OFR2 run on C15 ZrMo2 finished: magnetic moment = 0.00 μB/formula unit
r²SCAN run on orthorhombic TiPN3 [Cmcm] finished: magnetic moment = 0.00 μB/formula unit
r²SCAN run on Mn3Ag2 [I4/mmm] (remark: another spin order may be lower) finished: magnetic moment = 11.75 μB/formula unit
PBEsol run on orthorhombic intermetallic MnFe2Ni9 [Cmmm] (remark: another spin order may be lower) finished: magnetic moment = 14.37 μB/formula unit